DFT results

r2SCAN+rVV10 predicts that C10H8F2O2 (P1, no. 1) has a cell volume (Z = 2) of 396.4 Å³.

r2SCAN meta-GGA gives In4Al2PSb5 (P3m1, no. 156) a volume of the conventional unit cell of 379.2 Å³, a number of atoms in the cell of 12 and a volume per atom of 31.60 Å³.